Computed values

Compound  Space group  Theory  Result
ZrAg4  Immm  r²SCAN  cell volume V (10 atoms) 181.5 Å³
trigonal CHfNZr  P3m1, trigonal  SevenNet-l3i5 (machine-learned potential)  volume of the unit cell 50.40 Å³; number of formula units Z 1; volume per atom 12.60 Å³
tetragonal Cu2Se4SiZn  I-42m, tetragonal  r²SCAN  unit-cell volume 337.9 Å³; number of formula units Z 2; volume per atom 21.12 Å³
monoclinic Cs2HISe  P21/m, monoclinic  r2SCAN+rVV10  unit cell volume 355.1 Å³; number of formula units Z 2
tetragonal Ag2CdGeS4  I-42m, tetragonal  HSE06  volume of the conventional unit cell (Z = 2) 372.1 Å³; volume per atom 23.26 Å³
HfTa2VC3  R3m  HSE06  volume of the unit cell (hexagonal axes) 252.1 Å³; number of atoms in the cell 21
cubic F3NiRb  Pm-3m, cubic  LAK  unit cell volume (5 atoms) 67.90 Å³
Hf2N2S  P-3m1  vdW-DF-cx  unit cell volume (Z = 1) 70.41 Å³